trigonal SrMg2Bi2 (space group P-3m1, #164)
functional: r2SCAN+rVV10
vibrational entropy at 50 K: 35.5 J/(mol K)
vibrational entropy at 100 K: 86.5 J/(mol K)
vibrational entropy at 200 K: 158.5 J/(mol K)
vibrational entropy at 298 K: 205.5 J/(mol K)
vibrational entropy at 600 K: 290.5 J/(mol K)
vibrational entropy at 1000 K: 354.0 J/(mol K)

tetragonal Mg4MnTe4Se (space group I-4, #82)
functional: r2SCAN+rVV10
vibrational entropy at 50 K: 65 J/(mol K)
vibrational entropy at 100 K: 152 J/(mol K)
vibrational entropy at 200 K: 285 J/(mol K)
vibrational entropy at 298 K: 376 J/(mol K)
vibrational entropy at 600 K: 545 J/(mol K)
vibrational entropy at 1000 K: 671 J/(mol K)

tetragonal ordered Ga0.5Al0.5N (space group I-42d, #122)
functional: r2SCAN
vibrational entropy at 50 K: 0.6 J/(mol K)
vibrational entropy at 100 K: 4.2 J/(mol K)
vibrational entropy at 200 K: 14.8 J/(mol K)
vibrational entropy at 298 K: 25.8 J/(mol K)
vibrational entropy at 600 K: 53.0 J/(mol K)
vibrational entropy at 1000 K: 76.6 J/(mol K)

orthorhombic CaAlO(BO3) (space group Ccc2, #37)
functional: r2SCAN
vibrational entropy at 50 K: 5.6 J/(mol K)
vibrational entropy at 100 K: 25.2 J/(mol K)
vibrational entropy at 200 K: 69.3 J/(mol K)
vibrational entropy at 298 K: 108.5 J/(mol K)
vibrational entropy at 600 K: 200.2 J/(mol K)
vibrational entropy at 1000 K: 280.0 J/(mol K)

monoclinic LaBS3 (space group P2_1/m, #11)
functional: r2SCAN
vibrational entropy at 50 K: 18.5 J/(mol K)
vibrational entropy at 100 K: 51.5 J/(mol K)
vibrational entropy at 200 K: 104.5 J/(mol K)
vibrational entropy at 298 K: 142.5 J/(mol K)
vibrational entropy at 600 K: 220.0 J/(mol K)
vibrational entropy at 1000 K: 281.0 J/(mol K)

IrN2 (space group P21/c)
functional: r2SCAN
vibrational entropy at 50 K: 1.2 J/(mol K)
vibrational entropy at 100 K: 6.9 J/(mol K)
vibrational entropy at 200 K: 21.6 J/(mol K)
vibrational entropy at 298 K: 36.6 J/(mol K)
vibrational entropy at 600 K: 75.3 J/(mol K)
vibrational entropy at 1000 K: 110.1 J/(mol K)

monoclinic CrSnO4 (space group P2_1/c, #14)
functional: r2SCAN+U
vibrational entropy at 50 K: 3.6 J/(mol K)
vibrational entropy at 100 K: 18.0 J/(mol K)
vibrational entropy at 200 K: 58.2 J/(mol K)
vibrational entropy at 298 K: 96.6 J/(mol K)
vibrational entropy at 600 K: 184.2 J/(mol K)
vibrational entropy at 1000 K: 256.2 J/(mol K)

rock salt LaP (space group Fm-3m, #225)
functional: r2SCAN+rVV10
vibrational entropy at 50 K: 6.4 J/(mol K)
vibrational entropy at 100 K: 22.4 J/(mol K)
vibrational entropy at 200 K: 49.2 J/(mol K)
vibrational entropy at 298 K: 67.4 J/(mol K)
vibrational entropy at 600 K: 101.2 J/(mol K)
vibrational entropy at 1000 K: 126.4 J/(mol K)

orthorhombic La5Ni6In11 (space group Cmmm, #65)
functional: r2SCAN
vibrational entropy at 50 K: 130 J/(mol K)
vibrational entropy at 100 K: 370 J/(mol K)
vibrational entropy at 200 K: 704 J/(mol K)
vibrational entropy at 298 K: 913 J/(mol K)
vibrational entropy at 600 K: 1291 J/(mol K)
vibrational entropy at 1000 K: 1571 J/(mol K)

monoclinic Ti2Nb2C3 (space group C2/m, #12)
functional: r2SCAN
vibrational entropy at 50 K: 2.8 J/(mol K)
vibrational entropy at 100 K: 19.6 J/(mol K)
vibrational entropy at 200 K: 67.2 J/(mol K)
vibrational entropy at 298 K: 112.0 J/(mol K)
vibrational entropy at 600 K: 213.5 J/(mol K)
vibrational entropy at 1000 K: 298.2 J/(mol K)

Gd2Zr2O7 (space group C2/m)
functional: r2SCAN
vibrational entropy at 50 K: 22 J/(mol K)
vibrational entropy at 100 K: 73 J/(mol K)
vibrational entropy at 200 K: 172 J/(mol K)
vibrational entropy at 298 K: 252 J/(mol K)
vibrational entropy at 600 K: 419 J/(mol K)
vibrational entropy at 1000 K: 554 J/(mol K)

zircon-type ErVO4
functional: r2SCAN
vibrational entropy at 50 K: 7.8 J/(mol K)
vibrational entropy at 100 K: 30.6 J/(mol K)
vibrational entropy at 200 K: 79.8 J/(mol K)
vibrational entropy at 298 K: 120.0 J/(mol K)
vibrational entropy at 600 K: 207.6 J/(mol K)
vibrational entropy at 1000 K: 279.0 J/(mol K)

Na2BaAl4Si4O16 (space group Iba2)
functional: r2SCAN
vibrational entropy at 50 K: 27 J/(mol K)
vibrational entropy at 100 K: 108 J/(mol K)
vibrational entropy at 200 K: 286 J/(mol K)
vibrational entropy at 298 K: 443 J/(mol K)
vibrational entropy at 600 K: 807 J/(mol K)
vibrational entropy at 1000 K: 1120 J/(mol K)

monoclinic Sr2GaSiP (space group P2_1/m, #11)
functional: r2SCAN+rVV10
vibrational entropy at 50 K: 22.0 J/(mol K)
vibrational entropy at 100 K: 64.0 J/(mol K)
vibrational entropy at 200 K: 130.5 J/(mol K)
vibrational entropy at 298 K: 175.5 J/(mol K)
vibrational entropy at 600 K: 259.5 J/(mol K)
vibrational entropy at 1000 K: 322.5 J/(mol K)

monoclinic GeAsTe3 (space group P2_1/m, #11)
functional: r2SCAN+rVV10
vibrational entropy at 50 K: 42.0 J/(mol K)
vibrational entropy at 100 K: 102.0 J/(mol K)
vibrational entropy at 200 K: 179.5 J/(mol K)
vibrational entropy at 298 K: 228.0 J/(mol K)
vibrational entropy at 600 K: 314.0 J/(mol K)
vibrational entropy at 1000 K: 377.5 J/(mol K)

orthorhombic RuOCl2 (space group Immm, #71)
functional: r2SCAN+rVV10
vibrational entropy at 50 K: 7.6 J/(mol K)
vibrational entropy at 100 K: 25.6 J/(mol K)
vibrational entropy at 200 K: 64.4 J/(mol K)
vibrational entropy at 298 K: 95.6 J/(mol K)
vibrational entropy at 600 K: 158.0 J/(mol K)
vibrational entropy at 1000 K: 207.2 J/(mol K)

hexagonal GaZr4N3 (space group P6_3/mmc, #194)
functional: r2SCAN
vibrational entropy at 50 K: 10.4 J/(mol K)
vibrational entropy at 100 K: 44.8 J/(mol K)
vibrational entropy at 200 K: 119.2 J/(mol K)
vibrational entropy at 298 K: 180.0 J/(mol K)
vibrational entropy at 600 K: 304.8 J/(mol K)
vibrational entropy at 1000 K: 403.2 J/(mol K)

tetragonal ordered Ba0.75Ca0.25F2 (space group I4/mmm, #139)
functional: r2SCAN
vibrational entropy at 50 K: 7.5 J/(mol K)
vibrational entropy at 100 K: 27.3 J/(mol K)
vibrational entropy at 200 K: 63.9 J/(mol K)
vibrational entropy at 298 K: 90.3 J/(mol K)
vibrational entropy at 600 K: 140.4 J/(mol K)
vibrational entropy at 1000 K: 178.2 J/(mol K)

triclinic CaAg6F12 (space group P1, #1)
functional: r2SCAN
vibrational entropy at 50 K: 103 J/(mol K)
vibrational entropy at 100 K: 249 J/(mol K)
vibrational entropy at 200 K: 483 J/(mol K)
vibrational entropy at 298 K: 646 J/(mol K)
vibrational entropy at 600 K: 961 J/(mol K)
vibrational entropy at 1000 K: 1199 J/(mol K)

Zn4Te3Se (space group P-43m)
functional: r2SCAN+rVV10
vibrational entropy at 50 K: 48.8 J/(mol K)
vibrational entropy at 100 K: 126.4 J/(mol K)
vibrational entropy at 200 K: 241.6 J/(mol K)
vibrational entropy at 298 K: 316.8 J/(mol K)
vibrational entropy at 600 K: 452.8 J/(mol K)
vibrational entropy at 1000 K: 554.4 J/(mol K)

monoclinic ZnMnIn4S8 (space group Cm, #8)
functional: r2SCAN+rVV10
vibrational entropy at 50 K: 60 J/(mol K)
vibrational entropy at 100 K: 158 J/(mol K)
vibrational entropy at 200 K: 329 J/(mol K)
vibrational entropy at 298 K: 451 J/(mol K)
vibrational entropy at 600 K: 683 J/(mol K)
vibrational entropy at 1000 K: 858 J/(mol K)

hexagonal Zr5InPb3 (space group P6_3/mcm, #193)
functional: r2SCAN
vibrational entropy at 50 K: 46.8 J/(mol K)
vibrational entropy at 100 K: 137.7 J/(mol K)
vibrational entropy at 200 K: 270.0 J/(mol K)
vibrational entropy at 298 K: 355.5 J/(mol K)
vibrational entropy at 600 K: 509.4 J/(mol K)
vibrational entropy at 1000 K: 622.8 J/(mol K)

monoclinic Ca2GaSbO6 (space group P2_1/c, #14)
functional: r2SCAN
vibrational entropy at 50 K: 7 J/(mol K)
vibrational entropy at 100 K: 38 J/(mol K)
vibrational entropy at 200 K: 116 J/(mol K)
vibrational entropy at 298 K: 186 J/(mol K)
vibrational entropy at 600 K: 337 J/(mol K)
vibrational entropy at 1000 K: 459 J/(mol K)

rhombohedral Ti2AlC (space group R-3m, #166)
functional: r2SCAN
vibrational entropy at 50 K: 2.0 J/(mol K)
vibrational entropy at 100 K: 14.0 J/(mol K)
vibrational entropy at 200 K: 46.0 J/(mol K)
vibrational entropy at 298 K: 74.4 J/(mol K)
vibrational entropy at 600 K: 134.8 J/(mol K)
vibrational entropy at 1000 K: 183.6 J/(mol K)